Calculated properties

1. Ba2Hf13O22 [#64]: r2SCAN unit-cell volume (148 atoms) 1943 Å³
2. Cu2V4O11 [C2/m]: r²SCAN+U unit-cell volume (Z = 2) 396.8 Å³, volume per atom 11.67 Å³
3. CoNiGeSi [#4]: PBEsol unit-cell volume 92.53 Å³, number of formula units Z 2, volume per atom 11.57 Å³
4. V2Ir3Cu3 [#115]: PBEsol unit-cell volume (Z = 1) 102.6 Å³
5. Cs2KSnOF5 [#107]: SevenNet-l3i5+D3(BJ) (machine-learned potential) unit-cell volume 400.1 Å³, number of atoms in the cell 20
6. Ni2PAsSe6 [#8]: rev-vdW-DF2 unit-cell volume (20 atoms) 418.8 Å³, volume per atom 20.94 Å³
7. SrCa2SiO5 [#14]: r2SCAN unit-cell volume (36 atoms) 498.2 Å³, volume per atom 13.84 Å³
8. Sc2HfN2 [#166]: LDA unit-cell volume (hexagonal axes) 202.9 Å³, number of formula units Z 3
9. LiScGe [#189]: r2SCAN unit-cell volume (9 atoms) 156.9 Å³
10. Sc8Al [Cmcm]: r2SCAN unit-cell volume 847.4 Å³, number of atoms in the cell 36
11. MnCo2Sn3 [#65]: HSE06 (remark: doubtful: it relaxed to a cell whose proportions differ from the given one's by over 8%) unit-cell volume 235.1 Å³, number of formula units Z 2
12. ZrTaC2 [#166]: PBEsol unit-cell volume (hexagonal axes, 12 atoms) 140.8 Å³